monoclinic KAlTe₂ (space group C2/c) / r2SCAN+rVV10 shifted to the HSE06 gap / refractive index at long wavelengths 2.30 / electronic permittivity 5.30 / refractive index at 589 nm 2.45 / birefringence at long wavelengths 0.038 / birefringence at 589 nm 0.061 / Abbe number 11
monoclinic CoP₄O₁₁ (space group P2₁/c) / r2SCAN+U shifted to the HSE06 gap / refractive index at long wavelengths 1.57 / electronic permittivity 2.47 / refractive index at 589 nm 1.58 / birefringence at long wavelengths 0.023 / birefringence at 589 nm 0.024 / Abbe number 74
rhombohedral ordered Ba₀.₅Sr₀.₅F₂ (space group R3̄m) / r2SCAN shifted to the HSE06 gap / refractive index at long wavelengths 1.48 / electronic permittivity 2.20 / refractive index at 589 nm 1.49 / birefringence at long wavelengths 0.002 / birefringence at 589 nm 0.002 / Abbe number 97
rhombohedral CsKIn₂I₈ (space group R3̄) / r2SCAN shifted to the HSE06 gap + spin-orbit coupling / refractive index at long wavelengths 1.95 / electronic permittivity 3.81 / refractive index at 589 nm 2.04 / birefringence at long wavelengths 0.028 / birefringence at 589 nm 0.039 / Abbe number 13
K3Ni2F7 (space group I4/mmm) / r2SCAN+U shifted to the HSE06 gap / refractive index at long wavelengths 1.48 / electronic permittivity 2.20 / refractive index at 589 nm 1.49 / birefringence at long wavelengths 0.002 / birefringence at 589 nm 0.002 / Abbe number 73
orthorhombic YCo₂CmO₆ (space group Pmc2₁) / r2SCAN+U shifted to the HSE06 gap / refractive index at long wavelengths 2.39 / electronic permittivity 5.70 / refractive index at 589 nm 2.52 / birefringence at long wavelengths 0.032 / birefringence at 589 nm 0.040 / onset of direct absorption at 1 per μm 2.88 eV
LaAlMoO6 (space group P312) / r2SCAN shifted to the HSE06 gap / refractive index at long wavelengths 2.15 / electronic permittivity 4.61 / refractive index at 589 nm 2.23 / birefringence at long wavelengths 0.019 / birefringence at 589 nm 0.016 / Abbe number 19
C8H10CdClN5O2S2 (space group P21) / r2SCAN+rVV10 shifted to the HSE06 gap / refractive index at long wavelengths 1.85 / electronic permittivity 3.44 / refractive index at 589 nm 1.91 / birefringence at long wavelengths 0.157 / birefringence at 589 nm 0.191 / Abbe number 18
monoclinic Li₅GaGe₂O₈ (space group P2₁) / r2SCAN shifted to the HSE06 gap / refractive index at long wavelengths 1.67 / electronic permittivity 2.80 / refractive index at 589 nm 1.69 / birefringence at long wavelengths 0.014 / birefringence at 589 nm 0.016 / Abbe number 49
orthorhombic SrGeO₃ (space group P2₁2₁2₁) / r2SCAN shifted to the HSE06 gap / refractive index at long wavelengths 1.72 / electronic permittivity 2.97 / refractive index at 589 nm 1.75 / birefringence at long wavelengths 0.035 / birefringence at 589 nm 0.037 / Abbe number 50
orthorhombic NaPdSnO₄ (space group Imma) / r2SCAN shifted to the HSE06 gap / refractive index at long wavelengths 2.20 / electronic permittivity 4.86 / refractive index at 589 nm 2.48 / birefringence at long wavelengths 0.126 / birefringence at 589 nm 0.273 / onset of direct absorption at 1 per μm 2.29 eV
trigonal Mg₂CdBr₆ (space group P3̄1m) / r2SCAN+rVV10 shifted to the HSE06 gap / refractive index at long wavelengths 1.89 / electronic permittivity 3.57 / refractive index at 589 nm 1.93 / birefringence at long wavelengths 0.032 / birefringence at 589 nm 0.035 / Abbe number 32
triclinic BaAl₂(P₂O₇)₂ (space group P1̄) / r2SCAN shifted to the HSE06 gap / refractive index at long wavelengths 1.59 / electronic permittivity 2.53 / refractive index at 589 nm 1.60 / birefringence at long wavelengths 0.021 / birefringence at 589 nm 0.022 / Abbe number 87
orthorhombic ordered KBr₀.₂₅Cl₀.₇₅ (space group Cmmm) / r2SCAN+rVV10 shifted to the HSE06 gap / refractive index at long wavelengths 1.56 / electronic permittivity 2.45 / refractive index at 589 nm 1.58 / birefringence at long wavelengths 0.000 / birefringence at 589 nm 0.000 / Abbe number 46
Li2VF5·H2O (space group P-1) / r2SCAN+U shifted to the HSE06 gap / refractive index at long wavelengths 1.46 / electronic permittivity 2.12 / refractive index at 589 nm 1.46 / birefringence at long wavelengths 0.065 / birefringence at 589 nm 0.068 / Abbe number 72
Ba2ZnO3 (space group C2/c) / r2SCAN shifted to the HSE06 gap / refractive index at long wavelengths 1.95 / electronic permittivity 3.79 / refractive index at 589 nm 1.99 / birefringence at long wavelengths 0.042 / birefringence at 589 nm 0.046 / Abbe number 32
AcTc2O8Br (space group C2/m) / r2SCAN shifted to the HSE06 gap / refractive index at long wavelengths 1.92 / electronic permittivity 3.70 / refractive index at 589 nm 2.01 / birefringence at long wavelengths 0.051 / birefringence at 589 nm 0.046 / Abbe number 13
rhombohedral C₁₈H₂₄FeN₁₄O₆ (space group R3̄) / r2SCAN+rVV10 shifted to the HSE06 gap / refractive index at long wavelengths 1.71 / electronic permittivity 2.93 / refractive index at 589 nm 1.74 / birefringence at long wavelengths 0.023 / birefringence at 589 nm 0.029 / Abbe number 28
trigonal Ni(N₂H₄)₃(NO₃)₂ (space group P3̄c1) / r2SCAN+rVV10 shifted to the HSE06 gap / refractive index at long wavelengths 1.68 / electronic permittivity 2.81 / refractive index at 589 nm 1.70 / birefringence at long wavelengths 0.147 / birefringence at 589 nm 0.157 / Abbe number 43
triclinic NaCu₂TeCl₈ (space group P1̄) / r2SCAN+rVV10 shifted to the HSE06 gap / refractive index at long wavelengths 2.43 / electronic permittivity 5.93 / refractive index at 589 nm 2.10 / birefringence at long wavelengths 0.755 / birefringence at 589 nm 0.266 / onset of direct absorption at 1 per μm 0.87 eV
monoclinic ordered Mg₀.₅Hg₀.₅O (space group C2/c) / r2SCAN shifted to the HSE06 gap / refractive index at long wavelengths 2.19 / electronic permittivity 4.82 / refractive index at 589 nm 2.28 / birefringence at long wavelengths 0.374 / birefringence at 589 nm 0.426 / Abbe number 19
hexagonal CsAlF₄ (space group P6̄2m) / r2SCAN shifted to the HSE06 gap / refractive index at long wavelengths 1.44 / electronic permittivity 2.08 / refractive index at 589 nm 1.45 / birefringence at long wavelengths 0.011 / birefringence at 589 nm 0.012 / Abbe number 110
trigonal SrCuPdF₆ (space group P312) / r2SCAN shifted to the HSE06 gap / refractive index at long wavelengths 1.51 / electronic permittivity 2.29 / refractive index at 589 nm 1.52 / birefringence at long wavelengths 0.045 / birefringence at 589 nm 0.050 / Abbe number 55
Li2HgMnCl6 (space group R3) / r2SCAN+U shifted to the HSE06 gap / refractive index at long wavelengths 1.89 / electronic permittivity 3.56 / refractive index at 589 nm 1.94 / birefringence at long wavelengths 0.017 / birefringence at 589 nm 0.016 / Abbe number 21